Calculated properties

We ran r2SCAN on YScRuAg (space group P4mm) and found that its resistivity times mean free path, ρλ (in the basal plane) is 16.67 10⁻¹⁶ Ω m² and its resistivity times mean free path, ρλ (along c) is 9.075 10⁻¹⁶ Ω m². When Y2ZrZn (space group P4mm) is calculated with r2SCAN, the resistivity times mean free path, ρλ (in the basal plane) is 11.60 10⁻¹⁶ Ω m² and the resistivity times mean free path, ρλ (along c) is 20.02 10⁻¹⁶ Ω m². We ran r2SCAN on PdIrGeSi (space group P4mm) and found that its resistivity times mean free path, ρλ (in the basal plane) is 13.36 10⁻¹⁶ Ω m² and its resistivity times mean free path, ρλ (along c) is 10.19 10⁻¹⁶ Ω m². When Sr2CdCu (space group R3m) is calculated with r2SCAN, the resistivity times mean free path, ρλ (in the basal plane) is 16.02 10⁻¹⁶ Ω m² and the resistivity times mean free path, ρλ (along c) is 18.09 10⁻¹⁶ Ω m².